Within r2SCAN, TiCuAl in Amm2, orthorhombic is found to have an E_hull of 35 meV/atom, a cohesive energy of the solid of 4.42 eV/atom, an electronic density of states at the Fermi level N(EF) of 0.43 per eV per atom, a bare Sommerfeld coefficient of 3.00 mJ/(mol K²) and a density ρ of 5.28 g/cm³.
Within r2SCAN, Ca5Ga3 in I4/mcm, tetragonal is found to have an E_hull of 6 meV/atom, a cohesive energy of the solid of 2.80 eV/atom, an electronic density of states at the Fermi level N(EF) of 0.54 per eV per atom, a bare Sommerfeld coefficient of 10.08 mJ/(mol K²) and a density ρ of 2.92 g/cm³.